## Ba2InGaO5 [Imma]
r²SCAN + spin-orbit coupling results
r2SCAN+SOC band gap: 2.11 eV

## Ca2MgPd3Sn4 [P-4m2], Mössbauer hyperfine parameters of 119Sn
r²SCAN results
mean IS (vs. CaSnO3 or SnO2): 1.84 mm/s